Simulation summary

formula & space group & method & result \\
\hline
Ba$_{4}$Gd$_{2}$Cd$_{3}$S$_{10}$ & #36 & r2SCAN+rVV10 & hole effective mass along [010] 0.61 m_0; m$_{h}$* along a 2.3 m_0; effective hole mass along the crystallographic c axis 29 m_0 \\
ZnAl$_{2}$GeN$_{4}$ & #121 & r2SCAN meta-GGA & hole effective mass in the ab plane 1.1 m_0; effective hole mass along the crystallographic c axis 1.6 m_0 \\
Cs$_{3}$Ce$_{2}$DyS$_{6}$ & #12 & r2SCAN+rVV10 & hole effective mass along [010] 40 m_0; m$_{h}$* along a 40 m_0 \\
Cd(HF)(AsF$_{6}$)$_{2}$ & #14 & r2SCAN meta-GGA & effective hole mass 10° away from the [10−1] direction 32 m_0 \\
Na$_{2}$LiGdI$_{6}$ & #5 & r2SCAN+rVV10 & m$_{h}$ at 8° to the (100) plane normal 1.4 m_0; hole effective mass along [010] 1.7 m_0; hole effective mass at 8° from the c axis 2.3 m_0 \\
Sr$_{3}$GeO & #74 & r2SCAN+rVV10 & effective hole mass along the crystallographic c axis 0.14 m_0; m$_{h}$* along a 0.19 m_0; hole effective mass along [010] 0.31 m_0 \\
Li$_{2}$CoAlO$_{4}$ & #12 & r2SCAN+U & hole effective mass along [010] 4.0 m_0; hole effective mass at 10° from the c axis 4.2 m_0; m$_{h}$ at 10° to the (100) plane normal 10 m_0 \\
Cs$_{3}$K$_{3}$HgCl$_{8}$ & #166 & r2SCAN+rVV10 & hole effective mass in the ab plane 19 m_0 \\